First-principles data

Q: What does r²SCAN give for zirconium germanide (ZrGe3) (Cmcm)?
A: The cell volume V (Z = 4) is 293.8 Å³.

Task: estimate the MACE-MPA-0+D3(BJ) (machine-learned potential) result for yttrium erbium vanadium oxide (YErV2O8) (I-4).
Answer: cell volume 287.8 Å³ and number of formula units Z 2

Q: What does PET-OMat-S (machine-learned potential) give for InSb3Se2Te4 (Imm2)?
A: The unit cell volume is 612.5 Å³ and the number of formula units Z is 2.

Task: estimate the r2SCAN+rVV10 result for nickel gold arsenide (NiAu2As2) (P-3m1).
Answer: volume of the conventional unit cell 82.30 Å³ and number of atoms in the cell 5